When In substituting for Zn in Cu₄HfZn₄ (I4/mmm) (1 in 12) is calculated with r2SCAN+SOC (remark: doubtful: it includes the strain energy of another functional's geometry), the substitution energy is 0.38 eV.
We ran r2SCAN meta-GGA on IrSnY₂ (P2₁/m) and found that its nearest neighbours (Y–Ir) is 2.79 Å and its nearest neighbours (Ir–Sn) is 2.81 Å.